DFT results

bcc Li(100)/face-centered cubic Ag(100) stack, fit 3
functional: r2SCAN+rVV10
ideal work of separation (W_sep): 1.73 J/m²
d_min (film–substrate): 2.63 angstrom
contact potential across the interface: -1.21 eV

tetragonal Nb5Se4(110)/cubic Sr3SnO(110) stack
functional: r2SCAN+rVV10
ideal work of separation (W_sep): 1.05 J/m²
d_min (film–substrate): 2.88 angstrom
contact potential across the interface: 1.85 eV

orthorhombic PtF4(100)/rhombohedral Sb2Te3(0001) stack
functional: r2SCAN+rVV10
ideal work of separation (W_sep): 0.661 J/m²
d_min (film–substrate): 2.59 angstrom
interfacial dipole energy: 4.59 eV

rock-salt MgO(100)/cubic MgAl2O4(100) stack
functional: r2SCAN+rVV10
ideal work of separation (W_sep): 0.350 J/m²
d_min (film–substrate): 1.86 angstrom
interfacial dipole energy: -0.936 eV